DFT results

[r2SCAN+rVV10] C5HN9O4 (space group P21/c): conventional cell volume = 877.8 Å³, number of atoms in the cell = 76, volume per atom = 11.55 Å³
[r²SCAN] UThSe2 (space group P4/mmm, tetragonal): volume of the conventional unit cell = 103.7 Å³, number of formula units Z = 1
[r2SCAN+rVV10] PdSbAs (space group P213, cubic): unit cell volume (12 atoms) = 244.6 Å³
[r2SCAN+rVV10] ullmannite-type PdSbTe: cell volume = 284.5 Å³, number of formula units Z = 4
[PBE+D3(BJ)] ReSTe (space group R3m, rhombohedral): unit cell volume (hexagonal axes, 9 atoms) = 180.7 Å³
[r2SCAN+rVV10] MgBiO2Br (space group P4mm, tetragonal): conventional cell volume = 94.65 Å³, number of formula units Z = 1, volume per atom = 18.93 Å³
[r2SCAN+rVV10] CsLi2BrCl2 (space group Immm): volume of the conventional unit cell (Z = 2) = 304.7 Å³
[PET-OMat-S+D3(BJ) (machine-learned potential)] Ge3Sn2SiN8 (space group Pm): volume of the conventional unit cell = 185.7 Å³, number of formula units Z = 1
[r²SCAN] NbHf15Ge16 (space group Cm, monoclinic): volume of the unit cell (Z = 2) = 1155 Å³
[r²SCAN] spinel TiS2: cell volume V (48 atoms) = 945.0 Å³
[rSCAN] 3C-SiC (space group F-43m, cubic): conventional cell volume (8 atoms) = 82.22 Å³
[r²SCAN] Bi2SnIn2Au7 (space group C2/m, monoclinic): unit cell volume = 556.8 Å³, number of formula units Z = 2
[r2SCAN+rVV10] cinnabar (HgS) (space group P3221): unit-cell volume = 142.9 Å³, number of formula units Z = 3
[EAM (force field)] ZrFeNi4 (space group F-43m): cell volume = 293.2 Å³, number of formula units Z = 4
[r²SCAN] Sn2Pd (space group I41/acd, tetragonal): unit cell volume = 1048 Å³, number of formula units Z = 16
[r²SCAN] Co7Mo4Ti2 (space group R3m, rhombohedral): unit cell volume (hexagonal axes) = 486.0 Å³, number of atoms in the cell = 39, volume per atom = 12.46 Å³
[vdW-DF3-opt2] Dy2Ba3P4S16 (space group Pbcn, orthorhombic): unit cell volume = 2432 Å³, number of atoms in the cell = 100
[MS-B86bl] VZnAgO4 (space group I-4, tetragonal): unit cell volume = 223.9 Å³, number of formula units Z = 2, volume per atom = 15.99 Å³
[r2SCAN+rVV10] VMg3N2Se2 (space group Pc, monoclinic): unit cell volume = 1290 Å³, number of formula units Z = 10, volume per atom = 16.13 Å³
[r²SCAN] ScNaO2 (space group I41/amd, tetragonal): unit-cell volume (Z = 4) = 180.2 Å³, volume per atom = 11.26 Å³
[r²SCAN] Ta3Lu6C8 (space group P-31m, trigonal): unit-cell volume (17 atoms) = 237.1 Å³, volume per atom = 13.95 Å³
[r2SCAN+rVV10] W2Mn4GeSi (space group P4/mmm): unit cell volume (8 atoms) = 97.43 Å³
[PET-OMAD-S (machine-learned potential)] PtPdZrSi2 (space group I-4m2, tetragonal): volume of the conventional unit cell = 156.0 Å³, number of atoms in the cell = 10
[BEEF-vdW] ZrSnS2Se2 (space group C2/m, monoclinic): cell volume = 326.9 Å³, number of atoms in the cell = 12
[HSE] Cr2Bi6O15 (space group Ccc2, orthorhombic): volume of the unit cell (92 atoms) = 1517 Å³
[r²SCAN] CoMg2H6 (space group Fm-3m, cubic): volume of the conventional unit cell = 254.5 Å³, number of atoms in the cell = 36, volume per atom = 7.070 Å³
[r²SCAN] AlFeCr2 (space group F-43m, cubic): unit cell volume = 201.6 Å³, number of atoms in the cell = 16
[vdW-DF2] Ag3LaSb2 (space group P-3m1, trigonal): unit cell volume = 164.0 Å³, number of formula units Z = 1
[GGA-PBEsol] Hf4CN3 (space group Pmmm, orthorhombic): volume of the conventional unit cell = 92.39 Å³, number of formula units Z = 1, volume per atom = 11.55 Å³
[r²SCAN] Rb5ClI4 (space group Immm): unit-cell volume = 954.5 Å³, number of formula units Z = 2
[MEAM (force field)] Co7Cr (space group P4/mmm, tetragonal): cell volume (8 atoms) = 88.61 Å³
[MACE-MPA-0 (machine-learned potential)] Al2CoNiRu (space group I4mm, tetragonal): unit cell volume (10 atoms) = 128.0 Å³